| Compound | Space group | Theory | Remark | Result |
|---|---|---|---|---|
| CuTiMg14 | #187 | r²SCAN | - | energy above the convex hull 78 meV/atom; cohesive energy per atom 1.98 eV per atom; N(E_F) 0.40 per eV per atom; unenhanced Sommerfeld coefficient γ 15.2 mJ/(mol K²); volumetric mass density 2.22 g/cm^3 |
| U2CeLiSe4 | #10 | r²SCAN | - | energy above the convex hull 18 meV/atom; cohesive energy per atom 5.00 eV per atom; N(E_F) 0.46 per eV per atom; unenhanced Sommerfeld coefficient γ 8.64 mJ/(mol K²); volumetric mass density 7.61 g/cm^3; ΔH_f (incl. SOC) -1.656 eV per atom |
| Au2Dy5Sb | #140 | r²SCAN | 4f levels left out | energy above the convex hull 10 meV/atom; N(E_F) 0.76 per eV per atom; unenhanced Sommerfeld coefficient γ 14.32 mJ/(mol K²); volumetric mass density 10.54 g/cm^3; ΔH_f (incl. SOC) -0.894 eV per atom |
| ZnRh9Mo2 | #123 | r²SCAN | - | energy above the convex hull 11 meV/atom; cohesive energy per atom 5.38 eV per atom; N(E_F) 0.69 per eV per atom; unenhanced Sommerfeld coefficient γ 19.6 mJ/(mol K²); volumetric mass density 11.75 g/cm^3 |
| CaYIn2Te4 | P2/m | r²SCAN+rVV10 | - | energy above the convex hull 86 meV/atom; cohesive energy per atom 3.82 eV per atom; N(E_F) 0.45 per eV per atom; unenhanced Sommerfeld coefficient γ 8.56 mJ/(mol K²); volumetric mass density 5.61 g/cm^3; ΔH_f (incl. SOC) -1.079 eV per atom |
| Y2Al2Sn | P4/mbm | r²SCAN | - | energy above the convex hull 114 meV/atom; cohesive energy per atom 4.31 eV per atom; N(E_F) 0.32 per eV per atom; unenhanced Sommerfeld coefficient γ 3.80 mJ/(mol K²); volumetric mass density 4.92 g/cm^3; ΔH_f (incl. SOC) -0.576 eV per atom |
| UNi2Ba2S5 | #12 | r²SCAN | - | energy above the convex hull 11 meV/atom; cohesive energy per atom 5.02 eV per atom; N(E_F) 0.24 per eV per atom; unenhanced Sommerfeld coefficient γ 5.6 mJ/(mol K²); volumetric mass density 5.79 g/cm^3; ΔH_f (incl. SOC) -1.660 eV per atom |
| SrMgIrZn2 | P4/mmm | r²SCAN | - | energy above the convex hull 67 meV/atom; cohesive energy per atom 3.01 eV per atom; N(E_F) 0.37 per eV per atom; unenhanced Sommerfeld coefficient γ 4.40 mJ/(mol K²); volumetric mass density 6.24 g/cm^3; ΔH_f (incl. SOC) -0.293 eV per atom |